DFT results

Task: estimate the WC result for SrSe3 [P-42_1m].
Answer: unit cell volume (8 atoms) 197.3 Å³

Q: What does r2SCAN meta-GGA give for K2TeAt6 [I4/m]?
A: The unit cell volume is 834.4 Å³ and the number of atoms in the cell is 18.

Q: What does PBE+D3(BJ) give for BiAuCl4 [C2/m]?
A: The unit cell volume is 344.9 Å³ and the number of atoms in the cell is 12.

Task: estimate the r2SCAN+U+rVV10 result for MnCoO4 [C2/m].
Answer: unit cell volume 122.2 Å³ and number of atoms in the cell 12

Task: estimate the DFT (PBEsol) result for Al2NiIr2FeHf2 [P-4m2].
Answer: unit cell volume 116.0 Å³, number of atoms in the cell 8 and volume per atom 14.50 Å³

Task: estimate the HSE06 hybrid DFT result for WIn2O6 [P4_2/mnm].
Answer: unit cell volume 220.9 Å³ and number of formula units Z 2

Q: What does PBE+U give for VMnInO6 [P4_2nm]?
A: The unit cell volume (Z = 2) is 197.8 Å³ and the volume per atom is 10.99 Å³.

Task: estimate the r2SCAN meta-GGA result for RhRu3Sc4 [I4/mmm].
Answer: unit cell volume (Z = 2) 261.1 Å³

Q: What does DFT (PBEsol) give for YZr3 [Pmm2]?
A: The unit cell volume (4 atoms) is 96.44 Å³.

Q: What does HISS give for Pd3LiNaO4 [Imm2]?
A: The unit cell volume (18 atoms) is 212.9 Å³.

Q: What does r2SCAN+U give for TiLi2NaCl6 [P1]?
A: The unit cell volume (Z = 1) is 212.7 Å³.

Q: What does r2SCAN meta-GGA give for Nb3HfO8 [R-3m]?
A: The unit cell volume (hexagonal axes) is 373.0 Å³ and the number of formula units Z is 3.

Task: estimate the r2SCAN meta-GGA result for Ga2AlCuNiIr [I4mm].
Answer: unit cell volume (24 atoms) 309.6 Å³

Q: What does r2SCAN meta-GGA give for V5W2 [I4/mmm]?
A: The unit cell volume is 197.3 Å³ and the number of formula units Z is 2.

Task: estimate the r2SCAN meta-GGA result for InKCl3 [R3].
Answer: unit cell volume (hexagonal axes, 30 atoms) 951.3 Å³

Task: estimate the r2SCAN+rVV10 result for IrPt9Mg2 [P4/mmm].
Answer: unit cell volume (12 atoms) 179.7 Å³

Q: What does r2SCAN meta-GGA give for BiAu5 [Cmmm]?
A: The unit cell volume is 233.6 Å³, the number of formula units Z is 2 and the volume per atom is 19.47 Å³.

Q: What does HSE06 hybrid DFT give for InIrCa2N [P4/mmm]?
A: The unit cell volume (5 atoms) is 99.92 Å³ and the volume per atom is 19.98 Å³.

Q: What does PET-OMat-S+D3(BJ) (machine-learned potential) give for GeC [R3m]?
A: The unit cell volume (hexagonal axes) is 2005 Å³ and the number of atoms in the cell is 168.

Q: What does DFT (PBEsol) give for Ta6VCr2Co3 [Immm]?
A: The unit cell volume (Z = 2) is 341.0 Å³.

Q: What does rev-vdW-DF2 give for Ge2SbAsF10 [P1]?
A: The unit cell volume (14 atoms) is 221.0 Å³.

Q: What does DFT (PBE) give for ordered Sn0.25Si0.75 [P-4m2]?
A: The unit cell volume (4 atoms) is 97.07 Å³.

Q: What does DFT (PBE) give for TiKO2 [R-3m]?
A: The unit cell volume (hexagonal axes, Z = 3) is 153.8 Å³.

Task: estimate the EAM (force field) result for Mo5W7 [C2/m].
Answer: unit cell volume (Z = 2) 380.6 Å³ and volume per atom 15.86 Å³